amorphous 68.9HfO$_{2}$·21.9TiO$_{2}$·9.3La$_{2}$O$_{3}$ by r²SCAN+rVV10 (remark: a learned potential made the glass) → electronic dielectric constant ε$_{el}$ 4.44, zero-frequency dielectric constant 23.4
strontium copper fluoride (Sr$_{2}$CuF$_{8}$) in No. 2 by r2SCAN meta-GGA → formation energy from the elements -2.84 eV per atom
Sc$_{2}$Ti$_{2}$GeSi in No. 99 by r2SCAN meta-GGA → largest sphere-integrated spin magnetic moment 0.67 μB
TiGeSi in C2/c by r2SCAN meta-GGA → DOS at E$_{F}$ 0.36 per eV per atom
TaTiCo$_{2}$ intermetallic in No. 47, P4/mmm-type ordering by DFT (PBEsol) → density of states within about 0.4 eV of the Fermi energy 1.398 states/eV per atom, configurational energy (Pmmm ordering taken as zero) 14.89 meV/atom
palladium iridium oxide (PdIrO$_{4}$) in No. 10 by r2SCAN meta-GGA → ρλ figure of merit along the worst transport axis 258 ×10⁻¹⁶ Ω m²
lead zirconium titanium oxide (Pb$_{4}$Zr$_{3}$TiO$_{12}$) in No. 1, (011)-oriented surface by r2SCAN meta-GGA → surface energy γ 0.96 J/m^2
calcite-type ScBO3 in R-3c, self-trapped hole by r2SCAN meta-GGA → self-trapping energy 0.74 eV, trap level above the valence band edge 2.06 eV, lattice deformation energy 1.32 eV